First-principles data

* LiCaPb [P-6m2, #187]: r²SCAN+SOC unit-cell volume 229.9 Å³, number of atoms in the cell 9, volume per atom 25.55 Å³
* NbB2 [P63/mmc]: MS-PBEl cell volume V 118.2 Å³, number of atoms in the cell 12
* SrAgPO4 [Cmcm, #63]: Hartree-Fock unit cell volume (Z = 4) 417.8 Å³
* L21 NbRu2Al: SevenNet-0 (machine-learned potential) unit cell volume (16 atoms) 238.5 Å³
* Fe2CoPd8 [C2/m]: MACE-MPA-0 (machine-learned potential) unit cell volume (22 atoms) 320.5 Å³
* AgIn2 [P-3m1, #164]: PBE volume of the unit cell 70.54 Å³, number of formula units Z 1, volume per atom 23.51 Å³
* Pb2Si3C3Sn2 [R3m, #160]: PET-OMat-S (machine-learned potential) unit cell volume (hexagonal axes, 30 atoms) 559.0 Å³, volume per atom 18.63 Å³
* TlCuS [P4/nmm]: r2SCAN unit-cell volume 127.9 Å³, number of atoms in the cell 6
* NbMn8Ni3 [P3m1, #156]: SevenNet-l3i5 (machine-learned potential) unit cell volume 139.8 Å³, number of formula units Z 1
* CaSc2Zn6 [P6/mmm, #191]: MACE-MPA-0 (machine-learned potential) volume of the conventional unit cell (Z = 1) 168.4 Å³
* Cs2RbRhF6 [Fm-3m]: r2SCAN volume of the unit cell 791.6 Å³, number of formula units Z 4
* LaAg2Sn2 [I4/mmm]: SCAN+rVV10 volume of the unit cell 241.1 Å³, number of atoms in the cell 10
* α-MoB2 [P6/mmm]: PBEsol unit cell volume 25.84 Å³, number of atoms in the cell 3
* In4NSb3 [Pmm2, #25]: HSE06 unit cell volume 231.3 Å³, number of atoms in the cell 8
* CsAg3TiSe4 [P-43m]: r²SCAN+rVV10 cell volume 276.7 Å³, number of atoms in the cell 9
* Rb2PoBr6 [I4/m]: r²SCAN+rVV10 volume of the conventional unit cell (Z = 2) 630.2 Å³, volume per atom 35.01 Å³